crystal; symmetry; functional; remark; result
Ag4F2Se; Fdd2, no. 43; DFT (r2SCAN); -; unit cell volume (56 atoms) 1002 Å³
MoWFe2As4; Pm; hybrid DFT (HSE06); -; "unit cell volume 126.1 Å³; number of formula units Z 1; volume per atom 15.77 Å³"
H4LiNaPt; I-4m2, no. 119; SevenNet-0 (machine-learned potential); doubtful: it relaxed to a cell whose proportions differ from the given one's by over 8%; unit cell volume (Z = 2) 169.1 Å³
CdHg3Se2Te2; Cmm2; DFT-PBE; -; "unit cell volume 537.4 Å³; number of formula units Z 2"
Zr3Cu4Pb2; P-62m; DFT-PBEsol; -; unit cell volume (Z = 1) 160.9 Å³
Ga3Mg4Sr; P4/mmm, no. 123; DFT-PBEsol; -; "unit cell volume 183.9 Å³; number of formula units Z 1; volume per atom 22.99 Å³"
NbO2SSr; P4/mmm, no. 123; MACE-MPA-0 (machine-learned potential); -; unit cell volume (Z = 1) 83.30 Å³
NbTi2Zn2; P-1, no. 2; DFT (r2SCAN); -; "unit cell volume 159.2 Å³; number of atoms in the cell 10; volume per atom 15.92 Å³"
Hf5Zr2N7; C2/m; DFT-PBE; -; "unit cell volume 330.4 Å³; number of atoms in the cell 28"
GaInPSb; Pm, no. 6; SevenNet-0 (machine-learned potential); -; "unit cell volume 336.5 Å³; number of atoms in the cell 12"
Cs5Eu2F13; C2/m, no. 12; DFT (r2SCAN); -; unit cell volume (40 atoms) 916.4 Å³
B8Bi2Sc3Zr2; P-6m2, no. 187; DFT (r2SCAN); -; "unit cell volume 208.8 Å³; number of formula units Z 1"
K2O6S2Zn; R-3m, no. 166; DFT-PBE; -; unit cell volume (hexagonal axes, Z = 3) 478.8 Å³
In3N7Sc4; I4mm, no. 107; DFT (r2SCAN); -; unit cell volume (28 atoms) 336.3 Å³
BaF5Sc; Immm, no. 71; DFT (r2SCAN); -; "unit cell volume 271.9 Å³; number of formula units Z 2; volume per atom 19.42 Å³"
Ga2PdRh3; P2/m, no. 10; optPBE-vdW; -; "unit cell volume 86.46 Å³; number of formula units Z 1"